Computed values

Rb3PbCe2S6 (C2/m) by r2SCAN+rVV10 → magnitude of the Ce spin magnetic moment with spin-orbit coupling 0.54 μB
1L-GaS/antimony(01-12) interface by r2SCAN+rVV10 → unrelaxed work of separation W_sep 0.288 J/m², interface distance d 3.37 Å, contact work function 4.28 eV, sheet-induced vacuum level shift 0.0176 eV